Q: What does r²SCAN give for Mg8Ag2In (C2/m)?
A: The volume of the conventional unit cell is 483.8 Å³ and the number of formula units Z is 2.

Task: estimate the GGA-PBEsol result for Fe3Co4Ga2 (P-3m1).
Answer: volume of the conventional unit cell (Z = 1) 100.9 Å³

Q: What does DFT-LDA give for HfRhPdZn (I-4m2)?
A: The volume of the conventional unit cell (Z = 2) is 118.4 Å³.

Q: What does RPBE give for ScAlN2 (P3m1)?
A: The volume of the conventional unit cell is 51.34 Å³ and the number of formula units Z is 1.

Task: estimate the PBE+D3 result for GdPd3 (Pm-3m).
Answer: volume of the conventional unit cell 68.20 Å³ and number of atoms in the cell 4

Q: What does r2SCAN+rVV10 give for chalcopyrite CuBSe2?
A: The volume of the conventional unit cell (16 atoms) is 267.5 Å³.

Q: What does GGA-PBEsol give for YAu2Cu3O6 (C2/m)?
A: The volume of the conventional unit cell (Z = 2) is 352.7 Å³.

Task: estimate the MACE-MPA-0+D3(BJ) (machine-learned potential) result for Ag2CdSiTe4 (I-42m).
Answer: volume of the conventional unit cell (Z = 2) 496.9 Å³

Q: What does PET-MAD-S 1.6 (machine-learned potential) give for KBaSb (F-43m)?
A: The volume of the conventional unit cell is 558.0 Å³ and the number of formula units Z is 4.

Task: estimate the GGA-PBE result for NiAs2O6 (P-31m).
Answer: volume of the conventional unit cell 91.35 Å³ and number of formula units Z 1

Q: What does HISS+SOC give for MgHg4SeTe4 (Imm2)?
A: The volume of the conventional unit cell is 653.7 Å³, the number of atoms in the cell is 20 and the volume per atom is 32.69 Å³.

Q: What does r2SCAN+rVV10 give for Fr2SnPo3 (C2/m)?
A: The volume of the conventional unit cell is 1182 Å³ and the number of formula units Z is 4.

Task: estimate the r2SCAN+U result for Cr5O12 (R-3).
Answer: volume of the conventional unit cell (hexagonal axes) 1491 Å³ and number of atoms in the cell 102

Q: What does rev-vdW-DF2 give for FeNiCl4 (C2/m)?
A: The volume of the conventional unit cell (12 atoms) is 240.6 Å³.

Task: estimate the PET-OMATPES (a learned potential that was trained on r2SCAN), at its own relaxed structure and not DFT's result for antifluorite Mg2Ge.
Answer: volume of the conventional unit cell 257.6 Å³, number of atoms in the cell 12 and volume per atom 21.47 Å³

Task: estimate the r²SCAN result for Lu7SnW11SbO48 (P1).
Answer: volume of the conventional unit cell 1341 Å³, number of atoms in the cell 68 and volume per atom 19.72 Å³

Q: What does N12 give for Zn4SnGeO8 (C2/m)?
A: The volume of the conventional unit cell is 616.2 Å³ and the number of formula units Z is 4.

Q: What does HISS give for Ir2Al2Ge (P-3m1)?
A: The volume of the conventional unit cell is 76.50 Å³, the number of formula units Z is 1 and the volume per atom is 15.30 Å³.

Q: What does HSE give for Ga4Al4NAs7 (R3m)?
A: The volume of the conventional unit cell (hexagonal axes, 48 atoms) is 1028 Å³.

Q: What does r²SCAN give for Rb32AcTi7O31F (P1)?
A: The volume of the conventional unit cell is 1580 Å³ and the number of formula units Z is 1.

Task: estimate the GGA-PBEsol result for Li3Te2 (P4mm).
Answer: volume of the conventional unit cell (5 atoms) 116.7 Å³

Q: What does TM give for Ra2AsPH2 (Pm)?
A: The volume of the conventional unit cell (Z = 1) is 162.4 Å³.

Q: What does r2SCAN+rVV10 give for Ag2SnSiSe4 (I222)?
A: The volume of the conventional unit cell is 385.4 Å³ and the number of formula units Z is 2.

Task: estimate the SCAN result for zircon ErVO4.
Answer: volume of the conventional unit cell 307.4 Å³ and number of atoms in the cell 24